Computed values

| crystal | symmetry | case | functional | remark | result |
|---|---|---|---|---|---|
| I4/mcm TiSb2(112) on Pnma CaSc2O4(100) | - | - | r2SCAN+rVV10 | this method failed a lab check: work of separation | work of interfacial separation 0.94 J/m^2 |
| Th2Au3Al4Si2 | Cmmm | - | DFT-r2SCAN | - | B_0 126 GPa |
| CsUAuTe3 | No. 63 | +2.4% (010) biaxial strain | DFT (LDA) | - | D(E) averaged from about 0.4 eV below to about 0.4 eV above E_F 1.180 states/eV per atom; spin polarisation of the electronic states near the Fermi level 98.90 %; maximum local spin moment 2.021 Bohr magnetons; ΔE vs. the undeformed cell 7.291 meV per atom; avg. in-plane stress (+ = tension) 1.358 GPa |
| TaPt8Al2 | No. 12 | - | DFT-r2SCAN | - | 400–700 nm absorption cross section per volume of a sphere in water in the small-particle limit 10 μm²/μm³; 700–1350 nm absorption cross section per volume of a sphere in water in the small-particle limit 4.4 μm²/μm³ |
| scheelite-type SrZnF4 | - | - | DFT-r2SCAN | - | ε_s 10.4 |
| Ba2Am(BO3)2 | No. 12 | - | DFT-r2SCAN | - | product of resistivity and electron mean free path along the least favourable axis 699 ×10⁻¹⁶ Ω m²; spin polarization of the current 99 % |
| BaCaLa2Pt | No. 123 | - | DFT-r2SCAN | - | D(E_F) 0.93 per eV per atom |
| SrFeO2Cl | No. 12 | - | r2SCAN+U | - | splitting between the top valence band and the next same-spin band 0.37 eV |
| Ba6RhN2I3 | No. 12 | - | r2SCAN+rVV10 | - | calculated minimum direct band gap 1.65 eV; bandgap calculated with spin–orbit coupling (SOC) 1.60 eV |
| W26S53 | Cm | scheme: MBD-FI, parts: layers | HSE06+MBD-FI (on r2SCAN+D4's structures) | - | HSE06 exfoliation energy per unit area with many-body dispersion (MBD-FI) 14.6 meV/Å^2 |
| Ba3Ag2Sn9 | Immm | - | DFT-r2SCAN | - | real part of the dielectric function at 633 nm -0.83; ε″(633 nm) 23 |
| Sc5Mg2Rh2In | P4/mbm | - | DFT-r2SCAN | - | indium 5p occupation number per atom 2.9; indium 5p band centre (filled states only, Fermi level at zero) -1.97 eV |
| Nb(100) [Im-3m]/AlGaN2(010) [Pmc21] [wurtzite (10-10)] junction | - | - | r2SCAN+rVV10 | this method failed a lab check: work of separation | work of interfacial separation 3.05 J/m^2 |
| PbIn2S2Te2 | No. 160 | - | HISS | - | calculated electronic band gap 0.00 eV |
| CdIn2SnBr6 | No. 99 | - | r2SCAN+rVV10 shifted to the HSE06 gap | - | refractive index at 589 nm (E ⊥ c) 2.43; n_c(589 nm) 2.55 |
| HgHf2Ti | No. 123 | - | DFT-PBEsol | - | single-crystal elastic constant C33 147.5 GPa; single-crystal elastic constant C44 74.45 GPa; ν_VRH 0.334; speed of sound (longitudinal, polycrystalline) 3.745 km/s; v_t (polycrystal) 1.871 km/s; Debye temperature (elastic) 231.4 K |